First-principles data

PET-OMat-S (machine-learned potential) run on ScAl2 [P63/mmc] finished: conventional cell volume = 218.3 Å³, number of atoms in the cell = 12